{"formula": "orthorhombic ErBiW2O9", "sg": "Pnma", "case": "single point on the r2SCAN geometry", "xc": "r2SCAN with its own U and V", "remark": "4f levels left out", "theoretical bandgap [eV]": 3.77}
{"formula": "barysilite (Pb8MnSi6O21)", "xc": "r2SCAN+U", "phonon free energy at 50 K [meV per atom]": 70, "phonon free energy at 100 K [meV per atom]": 67, "phonon free energy at 200 K [meV per atom]": 54, "phonon free energy at 298 K [meV per atom]": 33, "phonon free energy at 600 K [meV per atom]": -67, "phonon free energy at 1000 K [meV per atom]": -252}
{"formula": "tetragonal DyCoIn5", "sg": "P4/mmm", "xc": "DFT-r2SCAN", "spectral reflectance R(λ) at 450 nm [%]": 62, "spectral reflectance R(λ) at 550 nm [%]": 65, "spectral reflectance R(λ) at 633 nm [%]": 59, "spectral reflectance R(λ) at 650 nm [%]": 58}
{"formula": "monoclinic CuHP2O6", "sg": "C2/c", "xc": "r2SCAN+rVV10", "H–O nearest-neighbor distance [angstrom]": 1.19, "P–O nearest-neighbor distance [angstrom]": 1.48, "Cu–O nearest-neighbor distance [angstrom]": 1.85}